Calculated properties

DFT-r2SCAN predicts that Pd2SnSb [Pbcm, orthorhombic] has a unscreened plasma energy of free electrons of 5.66 eV, a least unscreened plasma energy over polarisations of 5.51 eV, a lowest plasmon of 14.67 eV, a plasmonic quality −ε1/ε2 at 633 nm of 0.77, a sunlight absorbed by an opaque piece of 30 % and a daylight through a 10 nm film of 29 %.
r2SCAN+rVV10 gives Cd2TeS [I-42d] an energy above hull of 19 meV/atom, a cohesive energy of 2.69 eV/atom, a density of 5.42 g/cm³ and a formation energy with spin-orbit coupling of -0.627 eV/atom.